First-principles data

When CuBe2GaS4 (I-42m) is calculated with DFT-r2SCAN, the Frohlich constant for electrons is 0.564, the electron-polaron binding energy Eb is 33 meV, the Fröhlich electron-phonon coupling parameter for holes is 0.749 and the polaron binding energy Ep (holes) is 44 meV.